MgNi4O8 (Imm2), temperature: 300
functional: Boltzmann equation in r2SCAN+U
mean width of the phonons, as a share of their frequency, at 300 K by the Boltzmann equation in r2SCAN+U: 0.90 %
share of the lattice thermal conductivity that is tunnelling between modes at 300 K by the Boltzmann equation in r2SCAN+U: 1.00 %

rhombohedral Ni1 O3 Pt1 (R-3), temperature: 300
functional: Boltzmann equation in r2SCAN+U
mean width of the phonons, as a share of their frequency, at 300 K by the Boltzmann equation in r2SCAN+U: 0.75 %
share of the lattice thermal conductivity that is tunnelling between modes at 300 K by the Boltzmann equation in r2SCAN+U: 0.64 %